Calculated properties

Task: estimate the SevenNet-l3i5 (machine-learned potential) result for tetragonal Pt-Al compound PtAl₅ (P4/mmm).
Answer: volume of the conventional unit cell 95.08 Å³, number of atoms in the cell 6 and volume per atom 15.85 Å³

Task: estimate the DFT-r2SCAN result for tetragonal hafnium platinum nickel silicide (HfPtNiSi₂) (I4̄m2).
Answer: volume of the conventional unit cell (Z = 2) 146.1 Å³

Q: What does DFT-PBEsol give for orthorhombic PtSi (Pnma)?
A: The volume of the conventional unit cell is 119.1 Å³ and the number of formula units Z is 4.

Q: What does DFT-PBEsol give for trigonal Ge₅Si₃ (P3m1)?
A: The volume of the conventional unit cell is 174.9 Å³ and the number of formula units Z is 1.

Q: What does DFT-r2SCAN give for orthorhombic palladium silver silicide (Pd₅Ag₂Si₃) (Cmc2₁)?
A: The volume of the conventional unit cell is 604.0 Å³, the number of atoms in the cell is 40 and the volume per atom is 15.10 Å³.

Task: estimate the DFT-PBE result for Cs2NaGaBi2 (Ibam).
Answer: volume of the conventional unit cell 992.2 Å³ and number of atoms in the cell 24

Task: estimate the SevenNet-0+D3(BJ) (machine-learned potential) result for triclinic Rb₂Li₂SiO₄ (P1̄).
Answer: volume of the conventional unit cell 256.6 Å³ and number of atoms in the cell 18

Q: What does MS0 give for tetragonal LaScOS₂ (P4/nmm)?
A: The volume of the conventional unit cell is 205.2 Å³ and the number of formula units Z is 2.

Q: What does MACE-MPA-0 (machine-learned potential) give for monoclinic Rh-Pt-Ni compound Rh₃Pt₂Ni (C2/m)?
A: The volume of the conventional unit cell is 170.9 Å³ and the number of formula units Z is 2.

Q: What does DFT-r2SCAN give for tetragonal barium silver lead fluoride (BaAg₂PbF₈) (I4̄)?
A: The volume of the conventional unit cell is 392.4 Å³ and the number of atoms in the cell is 24.

Q: What does DFT-HSE06 give for monoclinic zinc tungsten oxide?
A: The volume of the conventional unit cell is 132.5 Å³, the number of formula units Z is 2 and the volume per atom is 11.04 Å³.

Q: What does PET-OMat-S (machine-learned potential) give for orthorhombic HfSi₅C₄Ge₂ (Pmm2)?
A: The volume of the conventional unit cell (Z = 1) is 173.5 Å³.

Q: What does DFT-PBEsol give for monoclinic Cd₂Si₂Sb₃As (C2)?
A: The volume of the conventional unit cell is 451.7 Å³ and the number of formula units Z is 2.

Task: estimate the DFT-PBEsol result for LaYSc2O6 (P-3m1).
Answer: volume of the conventional unit cell (Z = 1) 140.3 Å³

Task: estimate the DFT-r2SCAN result for tetragonal Lu-Ru-Al compound Lu₃Ru₂Al (P4/mmm).
Answer: volume of the conventional unit cell (6 atoms) 116.9 Å³

Task: estimate the DFT-r2SCAN result for Li2PtIn (F-43m).
Answer: volume of the conventional unit cell (16 atoms) 253.5 Å³

Task: estimate the r2SCAN+rVV10 result for monoclinic Sr(OH)F·H₂O (Cm).
Answer: volume of the conventional unit cell (14 atoms) 156.8 Å³

Task: estimate the DFT-r2SCAN result for trigonal nickel manganese titanium nitride (NiMnTi₂N₄) (P3m1).
Answer: volume of the conventional unit cell 83.04 Å³ and number of atoms in the cell 8

Task: estimate the MACE-MPA-0 (machine-learned potential) result for orthorhombic strontium zirconium hafnium oxide (Sr₃ZrHf₂O₉) (Cmmm).
Answer: volume of the conventional unit cell 431.8 Å³ and number of atoms in the cell 30

Q: What does r2SCAN+U give for Ru2VO5 (Pm)?
A: The volume of the conventional unit cell (16 atoms) is 178.4 Å³.

Q: What does DFT-r2SCAN give for tetragonal Sn₅CGe₄ (I4̄)?
A: The volume of the conventional unit cell (20 atoms) is 513.2 Å³ and the volume per atom is 25.66 Å³.

Q: What does DFT-r2SCAN give for orthorhombic indium aluminum arsenide (InAl₃As₄) (Amm2)?
A: The volume of the conventional unit cell is 386.5 Å³, the number of formula units Z is 2 and the volume per atom is 24.16 Å³.

Task: estimate the DFT-r2SCAN result for CaAlNb2O6 (Imm2).
Answer: volume of the conventional unit cell 458.8 Å³, number of formula units Z 4 and volume per atom 11.47 Å³

Q: What does r2SCANh give for orthorhombic diyttrium trisulfide (Fddd)?
A: The volume of the conventional unit cell is 2082 Å³ and the number of atoms in the cell is 80.

Q: What does r2SCAN+rVV10 give for trigonal InSb₄Te₇ (P3̄m1)?
A: The volume of the conventional unit cell is 386.2 Å³ and the number of atoms in the cell is 12.

Task: estimate the DFT-PBE result for LaSi2 (P6/mmm).
Answer: volume of the conventional unit cell (Z = 1) 65.60 Å³

Q: What does DFT (LDA) give for hexagonal Au-In compound Au₂In (P6₃/mmc)?
A: The volume of the conventional unit cell (Z = 2) is 109.3 Å³ and the volume per atom is 18.22 Å³.

Q: What does DFT-r2SCAN give for monoclinic Y-Sc compound Y₃Sc₄ (C2/m)?
A: The volume of the conventional unit cell is 402.4 Å³ and the number of atoms in the cell is 14.

Task: estimate the DFT-r2SCAN result for tetragonal lanthanum iridium boride (LaIr₂B₂) (P4/nmm).
Answer: volume of the conventional unit cell 156.0 Å³ and number of atoms in the cell 10

Q: What does SevenNet-l3i5 (machine-learned potential) give for Ti3Ir2NiGa2Si (Amm2)?
A: The volume of the conventional unit cell (18 atoms) is 258.9 Å³ and the volume per atom is 14.38 Å³.

Q: What does DFT-r2SCAN give for infinite-layer CaCuO₂?
A: The volume of the conventional unit cell (4 atoms) is 46.48 Å³.

Q: What does PET-OMat-S (machine-learned potential) give for MgB2CGe (Pmn21)?
A: The volume of the conventional unit cell (Z = 2) is 127.4 Å³.